Computed values

Formula; Space group; experimental value; Method; Result
BaAu2InS4; I222; -; r2SCAN+rVV10; "G-modulus 14.9 GPa; elastic modulus (E) 40.2 GPa; lateral contraction ratio ν 0.35; mass per unit volume 6.67 g/cm3; bulk modulus of elasticity 42.6 GPa; elastic anisotropy index Aᵁ 1.4"
trigonal Ti4VSi3; P-31m, #162; -; r2SCAN; "G-modulus 101 GPa; elastic modulus (E) 250 GPa"
Ca2Rh4InGa3; P-4m2; -; r2SCAN; "G-modulus 27.1 GPa; elastic modulus (E) 75.1 GPa; lateral contraction ratio ν 0.39; mass per unit volume 7.19 g/cm3; bulk modulus of elasticity 109 GPa; elastic anisotropy index Aᵁ 0.35"
cubic Pd3Ga; Pm-3m, #221; -; r2SCAN; "G-modulus 42 GPa; elastic modulus (E) 117 GPa"
tetragonal Pt8Zn; I4/mmm, #139; -; r2SCAN; "G-modulus 78.7 GPa; elastic modulus (E) 214 GPa; lateral contraction ratio ν 0.36; mass per unit volume 19.9 g/cm3; bulk modulus of elasticity 258 GPa; elastic anisotropy index Aᵁ 0.36"
monoclinic Sr2ZrF8; C2/m, #12; -; r2SCAN; "G-modulus 32.6 GPa; elastic modulus (E) 83.3 GPa; lateral contraction ratio ν 0.28; mass per unit volume 4.71 g/cm3; bulk modulus of elasticity 52.9 GPa; elastic anisotropy index Aᵁ 4.1"
tetragonal CuAlSiSe4; I-4, #82; CuAlSiSe4 (tetragonal): density = 4.23 g/cm³; r2SCAN; "G-modulus 26.6 GPa; elastic modulus (E) 67.0 GPa; lateral contraction ratio ν 0.26; mass per unit volume 4.43 g/cm3; bulk modulus of elasticity 45.2 GPa; elastic anisotropy index Aᵁ 1.1"
orthorhombic Na4VO4(OH); Pnma, #62; -; r2SCAN; "G-modulus 28.2 GPa; elastic modulus (E) 71.3 GPa; lateral contraction ratio ν 0.27; mass per unit volume 2.73 g/cm3; bulk modulus of elasticity 50.4 GPa; elastic anisotropy index Aᵁ 0.14"